- CaYAgTe3 (Cmcm): r2SCAN+rVV10 c-axis hole effective mass 0.24 m₀, hole eff. mass (b direction) 1.2 m₀, hole eff. mass (a direction) 1.3 m₀
- Ba₂UO₄ (Pbam): r2SCAN+U c-axis hole effective mass 3.1 m₀
- Tl₃OCl (P6₃/mmc): r2SCAN+rVV10 in-plane (ab) hole effective mass 0.39 m₀, c-axis hole effective mass 1.1 m₀
- PuP₄O₁₂ (P1̄): r2SCAN effective hole mass 6° away from the [11̄0] direction 5.2 m₀, effective hole mass 7° away from the [110] direction 10 m₀
- BaCo₂(PO₄)₂ (P2₁/c): r2SCAN+U hole eff. mass (b direction) 4.2 m₀, effective mass of holes at 5° to the c-axis 14 m₀
- RbScSe₄ (P4/nbm): r2SCAN+rVV10 in-plane (ab) hole effective mass 0.30 m₀
- CsCOF3 (P21/c): r2SCAN hole eff. mass (b direction) 32 m₀, hole eff. mass (3° from a) 37 m₀
- KBiCu₂Cl₆ (R3̄): r2SCAN+rVV10 in-plane (ab) hole effective mass 13 m₀
- Sr₃CoO₅ (I4/mcm): r2SCAN+U in-plane (ab) hole effective mass 1.6 m₀, c-axis hole effective mass 15 m₀
- C₁₂H₉ClN₂S (P1̄): r2SCAN+rVV10 hole effective mass at 26° from the normal to the ac plane 4.4 m₀, effective hole mass 6° away from the [11̄1] direction 6.9 m₀
- Fr₂KNiF₆ (I4/mmm): r2SCAN+U c-axis hole effective mass 2.0 m₀
- Ca₂(O₂)Br₂ (C2/m): r2SCAN+rVV10 effective hole mass along a direction tilted 2° from the normal to the b–c plane 0.97 m₀, hole eff. mass (b direction) 2.9 m₀, effective mass of holes at 2° to the c-axis 4.7 m₀
- Rb₄InAsCl₁₂ (P4/mmm): r2SCAN+rVV10 in-plane (ab) hole effective mass 1.4 m₀
- PdV2O6 (C2/c): r2SCAN c-axis hole effective mass 1.2 m₀, hole eff. mass (b direction) 2.8 m₀, hole effective mass perpendicular to the bc plane 4.8 m₀
- HgInSeBr (P3m1): r2SCAN+rVV10 in-plane (ab) hole effective mass 3.2 m₀, c-axis hole effective mass 0.21 m₀
- RbK2ZrF7 (Cm): r2SCAN hole eff. mass (b direction) 20 m₀, hole eff. mass (2° from a) 27 m₀